Calculated properties

## Be2 Sn1 Te5 Zn2 (space group Imm2, #44)
DFT (PBEsol) results
unit cell volume: 545.7 Å³
number of atoms in the cell: 20

## Al1 C1 Nb1 Ti1 (space group P-3m1, #164)
DFT (r2SCAN) results
unit cell volume: 113.8 Å³
number of formula units Z: 2

## Al1 Ga3 In2 Sb6 (space group P31m, #157)
PET-OMAD-S (machine-learned potential) results
unit cell volume: 366.8 Å³
number of formula units Z: 1
volume per atom: 30.57 Å³

## ordered Cs1.5K0.5PtC2 (space group P3m1, #156)
DFT (PBE) results
unit cell volume (10 atoms): 289.1 Å³
volume per atom: 28.91 Å³

## ordered InP0.5Sb0.5 (space group P-4m2, #115)
PET-OMAD-S (machine-learned potential) results
unit cell volume (4 atoms): 118.9 Å³

## AuInTe2 (space group Pccm)
PET-OMat-S+D3(BJ) (machine-learned potential) results
remark: doubtful: it relaxed to a cell whose proportions differ from the given one's by over 8%
unit cell volume (Z = 2): 249.0 Å³

## Mg1 Nb2 O6 (space group P-31m, #162)
vdW-DF3-opt1 results
unit cell volume (Z = 1): 103.7 Å³

## Ca1 O2 Sn1 (space group R3m, #160)
DFT (PBEsol) results
unit cell volume (hexagonal axes): 200.2 Å³
number of atoms in the cell: 12
volume per atom: 16.68 Å³

## As12 Cs1 Sc18 Te9 (space group P-62m, #189)
r2SCAN+rVV10 results
unit cell volume (Z = 1): 1032 Å³

## monoclinic CaC2-III
PET-OMAD-S (machine-learned potential) results
unit cell volume: 188.3 Å³
number of atoms in the cell: 12

## Zr2GaSb3 (space group P-4m2)
r2SCAN-L results
unit cell volume (6 atoms): 136.2 Å³

## Be2 Se3 Zn1 (space group Cc, #9)
hybrid DFT (HSE06) results
unit cell volume (24 atoms): 453.4 Å³

## Ge2 Sb2 Se1 Te4 (space group Cm, #8)
DFT (r2SCAN) results
unit cell volume: 562.2 Å³
number of atoms in the cell: 18
volume per atom: 31.23 Å³

## Co3 Ge2 S2 (space group R-3m, #166)
DFT-LDA results
unit cell volume (hexagonal axes, 21 atoms): 271.4 Å³

## ordered HgTe0.5S0.5 (space group P1, #1)
PET-OMAD-S+D3(BJ) (machine-learned potential) results
unit cell volume: 295.5 Å³
number of atoms in the cell: 12
volume per atom: 24.62 Å³

## CeAg3As2 (space group P-3m1)
DFT (PBEsol) results
unit cell volume (6 atoms): 117.1 Å³
volume per atom: 19.52 Å³

## Y3InS (space group Cmcm)
r2SCAN+rVV10 results
unit cell volume: 524.4 Å³
number of atoms in the cell: 20

## VCrB (space group Ima2)
PET-OMat-S (machine-learned potential) results
unit cell volume (Z = 4): 120.1 Å³
volume per atom: 10.01 Å³

## SiTa (space group I-4m2)
PET-OMAD-S (machine-learned potential) results
unit cell volume: 65.80 Å³
number of formula units Z: 2

## O4 V1 Y1 (space group P4/nbm, #125)
DFT-LDA results
unit cell volume (12 atoms): 132.6 Å³

## Ba3 Mg1 Sn3 (space group C2/m, #12)
r2SCAN+rVV10 results
unit cell volume: 1011 Å³
number of formula units Z: 4

## Li2 O1 (space group Pn-3m, #224)
r2SCAN+rVV10 results
unit cell volume: 70.86 Å³
number of formula units Z: 2

## Fe12 Ge6 K1 (space group P-62m, #189)
DFT (r2SCAN) results
unit cell volume: 291.8 Å³
number of atoms in the cell: 19

## Se3 Ti1 Zr1 (space group C2/m, #12)
DFT (r2SCAN) results
unit cell volume: 446.8 Å³
number of atoms in the cell: 20
volume per atom: 22.34 Å³